First-principles data

Within r²SCAN, Sc<sub>3</sub>CBr<sub>3</sub> (space group P2<sub>1</sub>/m, monoclinic) is found to have a unit cell volume (Z = 2) of 297.2 Å³.

AlAu<sub>2</sub>Mg (space group Fm-3m, cubic) was studied in HSE06, where its unit cell volume equals 268.5 Å³ and its number of atoms in the cell equals 16.

Within r²SCAN, HfY<sub>2</sub>N<sub>3</sub> (space group P-3m1, trigonal) is found to have a unit cell volume of 80.52 Å³ and a number of formula units Z of 1.

Al<sub>5</sub>InAs<sub>6</sub> (space group P31m, trigonal) was studied in PBE, where its unit cell volume equals 293.0 Å³, its number of formula units Z equals 1 and its volume per atom equals 24.42 Å³.

Al<sub>8</sub>NiCuW<sub>2</sub> (space group P4/mmm, tetragonal) was studied in PBE, where its unit cell volume equals 213.1 Å³ and its number of atoms in the cell equals 12.

PbO (space group P63mc) was studied in r2SCAN+rVV10, where its unit cell volume equals 84.39 Å³, its number of atoms in the cell equals 4 and its volume per atom equals 21.10 Å³.

Within r²SCAN, NaNCO (space group Cm, monoclinic) is found to have a unit cell volume (Z = 2) of 108.6 Å³.

Within PET-MAD-S 1.6 (machine-learned potential), SnO<sub>2</sub> (space group P6<sub>2</sub>22, hexagonal) is found to have a unit cell volume (9 atoms) of 202.7 Å³.

Within r²SCAN, Ti4Ga2N (space group P4/mmm) is found to have a unit cell volume (7 atoms) of 99.54 Å³.

AgCuGa2Te3S (space group Cm) was studied in HISS, where its unit cell volume (Z = 2) equals 420.8 Å³.

ZnNa<sub>2</sub>Ge (space group Cmcm, orthorhombic) was studied in PBE, where its unit cell volume equals 379.8 Å³, its number of atoms in the cell equals 16 and its volume per atom equals 23.73 Å³.

Al<sub>5</sub>Ti<sub>3</sub> (space group Pmmm, orthorhombic) was studied in SevenNet-l3i5 (machine-learned potential), where its unit cell volume equals 128.3 Å³ and its number of formula units Z equals 1.